manganese platinum selenide (Mn2PtSe6) in C2/m, 300 K | r²SCAN+rVV10 | a-axis lattice thermal conductivity 9.7 W/m·K | κ_ph ∥ b 30 W/m·K | κ_ph ∥ c 7.2 W/m·K